Calculated properties

Compound, Space group, Method, Bulk modulus B0 [GPa]
SrTiPt, P4/nmm, DFT (r2SCAN), 53
CdTmCsSe3, No. 63, r²SCAN+rVV10, 29